Calculated properties

At the rev-vdW-DF2 level, Ruddlesden-Popper Ba3Zr2S7 (P4_2/mnm, #136) shows a cell volume of 1272 Å³ and a number of formula units Z of 4. According to r2SCAN-L, Hf2TaCN2 (I4/mmm, #139) has a conventional cell volume (Z = 2) of 138.0 Å³ and a volume per atom of 11.50 Å³. At the r²SCAN level, ZrNbRu2 (Fm-3m, #225) shows a unit cell volume (Z = 4) of 263.8 Å³ and a volume per atom of 16.49 Å³. At the PBEsol level, Mn4S3Se (Cm, #8) (remark: not the ground state) shows a conventional cell volume (16 atoms) of 342.6 Å³.